At the r2SCAN level, La2Co14B [P42/mnm] shows an electrons per atom (filled shells, B 2p) of 2.8 and a band centre from the Fermi level (filled shells, B 2p) of -4.11 eV.
According to r2SCAN+rVV10, C11H14N2OS [P-1] has an electrons per atom (filled shells, N 2p) of 3.6, a band centre from the valence band top (filled shells, N 2p) of -6.10 eV, an electrons per atom (filled shells, S 3p) of 4.4 and a band centre from the valence band top (filled shells, S 3p) of -1.19 eV.
At the r2SCAN+U level, PbFe3(P2O7)2 [P21/c] shows an electrons per atom (filled shells, P 3p) of 1.1, a band centre from the valence band top (filled shells, P 3p) of -7.23 eV, an electrons per atom (filled shells, O 2p) of 5.1 and a band centre from the valence band top (filled shells, O 2p) of -4.89 eV.
At the r2SCAN level, monoclinic Ce6PSe3S2 [#12] shows an electrons per atom (filled shells, Ce 5d) of 2.0, an electrons per atom (filled shells, Ce 4f) of 1.2, a band centre from the Fermi level (filled shells, Ce 4f) of -0.58 eV, an electrons per atom (filled shells, P 3p) of 3.7, a band centre from the Fermi level (filled shells, P 3p) of -2.92 eV and an electrons per atom (filled shells, Se 4p) of 4.5.